Sc2AlB6 [P6/mmm] | r2SCAN | position of the reflectivity dip: 620 nm | dip reflectivity R_dip: 29 %
Sc4CoNi2 [I4/mmm], (001) surface | r2SCAN | specific surface energy: 1.0 J/m2
VRu2Ir6 [C2/m] | r2SCAN | mean interband ε″ (800–2500 nm): 95
hexagonal Rh12Mg2B7 [P-6, no. 174] | r2SCAN | ρ × λ (worst axis): 28.5 ×10⁻¹⁶ Ω m²